First-principles data

r2SCAN meta-GGA predicts that Li4Sn3Se8 (R-3m) has a volume of the conventional unit cell (hexagonal axes, Z = 3) of 1060 Å³. DFT (PBE) gives rock-salt ZrS a conventional cell volume (Z = 4) of 142.9 Å³.